Calculated properties

According to GGA-PBEsol, the Zr-Pt-Zn compound Zr4PtZn (C2/m) has a minimum nearest-neighbour distance of 2.854 Å. At the GGA-PBEsol level, BaTiV2O8 (barium titanium vanadium oxide) (C2/m) shows a minimum nearest-neighbour distance of 1.656 Å.